r2SCAN-L predicts that Zr₄CN₃ (#164) has a unit cell volume of 98.88 Å³ and a number of atoms in the cell of 8. EAM (force field) predicts that ZrTi3Pd2 (Amm2) has a cell volume V of 215.5 Å³ and a number of atoms in the cell of 12. r²SCAN predicts that CaRh₃Cu₂ (#191) has a unit-cell volume of 96.30 Å³ and a number of formula units Z of 1. rev-vdW-DF2 gives Co₃Ni₂Pd (#164) a volume of the conventional unit cell of 68.88 Å³ and a number of atoms in the cell of 6. r2SCAN+rVV10 gives AgBi₅Se₈ (#216) a conventional cell volume of 1739 Å³, a number of formula units Z of 4 and a volume per atom of 31.06 Å³. GGA-PBEsol predicts that D019 Ni₃In has a unit cell volume of 100.0 Å³ and a number of formula units Z of 2. r²SCAN gives Ca₂PtNi₃ (#166) a unit-cell volume (hexagonal axes) of 286.4 Å³ and a number of formula units Z of 3. PET-MAD-S 1.6 (machine-learned potential) gives Zr₄PtAg (#123) a volume of the unit cell of 124.6 Å³ and a number of formula units Z of 1. MACE-MPA-0 (machine-learned potential) predicts that HfNb₃O₈ (#65) has a unit cell volume of 297.9 Å³, a number of formula units Z of 2 and a volume per atom of 12.41 Å³. r²SCAN predicts that CaCoN (#123) has a unit cell volume of 45.06 Å³, a number of formula units Z of 1 and a volume per atom of 15.02 Å³. optB88-vdW predicts that Ga₂BP₃ (#44) has a cell volume V (12 atoms) of 211.1 Å³ and a volume per atom of 17.59 Å³. GGA-PBE predicts that infinite-layer LaNiO₂ has a volume of the unit cell (4 atoms) of 53.16 Å³. r2SCAN+rVV10 predicts that MgCdZn2S4 (I-4) has a unit-cell volume of 342.9 Å³ and a number of formula units Z of 2. r²SCAN gives NiPd₅Te (#123) a unit cell volume (7 atoms) of 115.3 Å³. GGA-PBE predicts that LaPtIn (#189) has a unit cell volume (9 atoms) of 219.1 Å³ and a volume per atom of 24.35 Å³. HSE06 predicts that NaNi₂In₂ (#12) has a cell volume of 199.3 Å³ and a number of formula units Z of 2.